Task: estimate the GGA-PBEsol result for chalcopyrite AgAlSe2 (space group I-42d) (+1% biaxial strain in the (001) plane).
Answer: E_strained − E_unstrained 0.799 meV/atom and mean in-plane normal stress in the tension-positive convention 0.537 GPa

Q: What does MACE-MPA-0 (machine-learned potential) give for Hf2TiRu (space group P4/mmm) (+1.5% biaxial strain in the (001) plane)?
A: The E_strained − E_unstrained is 5.457 meV/atom and the mean in-plane normal stress in the tension-positive convention is 3.108 GPa.

Q: What does PET-OMat-S (machine-learned potential) give for rhombohedral Sc3In2Al2N7 (space group R-3m) ((0001) in-plane biaxial strain of +1%)?
A: The E_strained − E_unstrained is 3.137 meV/atom and the mean in-plane normal stress in the tension-positive convention is 4.479 GPa.

Q: What does GGA-PBEsol give for hexagonal lanthana (+2% strain along [1-100], no Poisson relaxation)?
A: The E_strained − E_unstrained is 4.079 meV/atom and the tension-positive uniaxial stress is 4.083 GPa.

Q: What does DFT-LDA give for Ge2SeTe (space group R3m) (+2% biaxial strain in the (0001) plane)?
A: The E_strained − E_unstrained is 5.695 meV/atom and the mean in-plane normal stress in the tension-positive convention is 1.793 GPa.

Q: What does SevenNet-l3i5 (machine-learned potential) give for tetragonal BaMgAl3 (space group I-4m2) (+2% strain along [100], no Poisson relaxation)?
A: The E_strained − E_unstrained is 1.868 meV/atom and the tension-positive uniaxial stress is 1.168 GPa.

Q: What does r2SCAN meta-GGA give for cubic ZnNbF6 (space group Fm-3m) (-1.5% biaxial (001) strain at constant perpendicular cell length)?
A: The E_strained − E_unstrained is 6.426 meV/atom and the mean in-plane normal stress in the tension-positive convention is -4.053 GPa.

Task: estimate the PET-OMat-S (machine-learned potential) result for tetragonal Sc2CoAl4Ge2 (space group I4/mmm) (-3.6% biaxial (100) strain at constant perpendicular cell length).
Answer: E_strained − E_unstrained 35.93 meV/atom and mean in-plane normal stress in the tension-positive convention -10.22 GPa

Task: estimate the r2SCAN meta-GGA result for epsilon-tantalum nitride (space group P-62m) ((0001) in-plane biaxial strain of +1.6%) (remark: doubtful).
Answer: E_strained − E_unstrained 12.62 meV/atom

Q: What does SCAN+rVV10 give for rhombohedral germanium carbide (space group R-3m) ((0001) in-plane biaxial strain of -0.5%)?
A: The E_strained − E_unstrained is 0.860 meV/atom and the mean in-plane normal stress in the tension-positive convention is -2.474 GPa.

Task: estimate the CHGNet 0.3.0 (machine-learned potential) result for NbAgCo3Ni (space group R3m) (+1.5% biaxial strain in the (0001) plane).
Answer: E_strained − E_unstrained 4.386 meV/atom and mean in-plane normal stress in the tension-positive convention 3.277 GPa

Q: What does PET-OMat-S (machine-learned potential) give for cubic hafnium(IV) nitride (space group I-43d) (+2.4% uniaxial deformation along [111])?
A: The E_strained − E_unstrained is 4.733 meV/atom and the tension-positive uniaxial stress is 5.605 GPa.

Q: What does r2SCAN meta-GGA give for orthorhombic RhSn2 (space group Cmce) (+2% uniaxial deformation along [100])?
A: The E_strained − E_unstrained is 3.591 meV/atom and the tension-positive uniaxial stress is 2.874 GPa.

Q: What does PET-OMAD-S+D3(BJ) (machine-learned potential) give for tetradymite-type Sb2SeTe2 (space group R-3m) (-1% biaxial strain in the (11-20) plane)?
A: The E_strained − E_unstrained is 1.250 meV/atom and the mean in-plane normal stress in the tension-positive convention is -0.747 GPa.

Q: What does GGA-PBEsol give for trigonal MgZn2N2 (space group P-3m1) ((0001) in-plane biaxial strain of +2%)?
A: The E_strained − E_unstrained is 6.716 meV/atom and the mean in-plane normal stress in the tension-positive convention is 5.456 GPa.

Q: What does SOGGA give for trigonal Sn7Ge7Si2 (space group P3m1) (-3% biaxial (10-10) strain at constant perpendicular cell length)?
A: The E_strained − E_unstrained is 23.92 meV/atom and the mean in-plane normal stress in the tension-positive convention is -4.849 GPa.